Calculations on CuAu (Pmmn) with AM05 (remark: doubtful: it relaxed to a cell whose proportions differ from the given one's by over 8%) yield a unit-cell volume (Z = 2) of 57.16 Å³.
With r2SCAN+SOC, we obtain for Pt$_{4}$VTa$_{3}$ (I4/mmm) a unit-cell volume (Z = 2) of 249.5 Å³.
Calculations on ordered Sr$_{1.5}$Ca$_{0.5}$Cu (P4/mmm) with BEEF-vdW yield a unit-cell volume (6 atoms) of 207.5 Å³.
Calculations on ordered V$_{3}$Ge$_{0.5}$Sn$_{0.5}$ (Pm$\bar{3}$) with r²SCAN yield a unit-cell volume of 113.3 Å³ and a number of atoms in the cell of 8.
Calculations on AlInN2 (P-4m2) with GGA-PBE yield a unit-cell volume of 52.46 Å³ and a number of atoms in the cell of 4.
Calculations on LaAg4 (I4/mmm) with GGA-PBEsol yield a unit-cell volume (10 atoms) of 210.2 Å³ and a volume per atom of 21.02 Å³.
With r2SCAN+rVV10, we obtain for Ca4NiPd3Zn2 (C2) a unit-cell volume of 407.1 Å³ and a number of atoms in the cell of 20.
Calculations on Ru$_{2}$Nb (P6$_{3}$/mmc) with r²SCAN yield a unit-cell volume of 184.5 Å³ and a number of atoms in the cell of 12.
With GGA-PBE, we obtain for inverse spinel FeMn$_{2}$O$_{4}$ (Imma) a unit-cell volume of 302.4 Å³ and a number of atoms in the cell of 28.
With r2SCAN+rVV10, we obtain for TaRuHfO$_{7}$ (P2/c) a unit-cell volume (40 atoms) of 464.0 Å³.
Calculations on BeSe (P-3m1) with r2SCAN+D3(BJ) yield a unit-cell volume (Z = 2) of 73.06 Å³.
Calculations on SnIn$_{2}$La$_{8}$ (Immm) with r²SCAN yield a unit-cell volume (22 atoms) of 745.1 Å³.
With PW91, we obtain for gray As (R$\bar{3}$m) a unit-cell volume (hexagonal axes, 6 atoms) of 135.8 Å³.
With SevenNet-0 (machine-learned potential), we obtain for TaAgPtPd (I-4m2) a unit-cell volume (8 atoms) of 129.3 Å³.
Calculations on Pb$_{3}$Pt$_{2}$FeTh$_{3}$ (P$\bar{6}$) with SevenNet-0 (machine-learned potential) yield a unit-cell volume of 216.0 Å³ and a number of atoms in the cell of 9.
Calculations on C$_{16}$Co$_{2}$F$_{24}$Se$_{8}$ (P$\bar{1}$) with r2SCAN+rVV10 yield a unit-cell volume of 729.9 Å³ and a number of formula units Z of 1.